Simulation summary

* ZnPbSeTe (P3m1, no. 156): DFT (PBE) conventional cell volume (Z = 1) 138.4 Å³, volume per atom 34.59 Å³
* rock salt europium monotelluride: vdW-DF2 cell volume V 306.2 Å³, number of formula units Z 4
* Au3Pd4Ta2 (C2/m, no. 12): DFT (r2SCAN) volume of the unit cell (Z = 2) 288.6 Å³, volume per atom 16.03 Å³
* AgFe2Ge (Pmn21, no. 31): DFT (r2SCAN) unit cell volume (Z = 2) 115.3 Å³, volume per atom 14.41 Å³
* vacancy-ordered double perovskite rubidium hexabromoplatinate(IV) (Fm-3m, no. 225): DFT (PBE) volume of the unit cell (Z = 4) 1242 Å³, volume per atom 34.51 Å³
* CsPb3B3O14S2 (P3m1, no. 156): r²SCAN+rVV10 cell volume V 352.6 Å³, number of formula units Z 1
* Bi2AlGa (I-42d, no. 122): r²SCAN+rVV10 cell volume V 507.8 Å³, number of formula units Z 4, volume per atom 31.74 Å³
* Zn4SeS3Cl4 (P1, no. 1): DFT (r2SCAN) unit-cell volume (Z = 1) 278.6 Å³, volume per atom 23.22 Å³
* ZrW2AlC2 (P63/mmc): DFT (r2SCAN) conventional cell volume 157.0 Å³, number of formula units Z 2
* Sr2ZnF6 (P21/c): DFT (PBEsol) unit cell volume 255.4 Å³, number of formula units Z 2, volume per atom 14.19 Å³
* h-MgO (P63/mmc): DFT (r2SCAN) unit cell volume 43.76 Å³, number of atoms in the cell 4
* Al2TiSr3O9 (P-3m1, no. 164): hybrid DFT (HSE06) unit cell volume (Z = 1) 168.2 Å³
* Al4N2AsSb (Pmm2, no. 25): DFT (LDA) unit-cell volume (Z = 1) 129.1 Å³
* MgCu2-type W2Zr: PET-OMAD-S (machine-learned potential) unit cell volume (24 atoms) 435.8 Å³
* 3C-aluminium nitride: MEAM (force field) volume of the conventional unit cell (Z = 4) 83.17 Å³
* Ba2Au (P-3m1): hybrid DFT (HSE06) conventional cell volume 155.0 Å³, number of atoms in the cell 3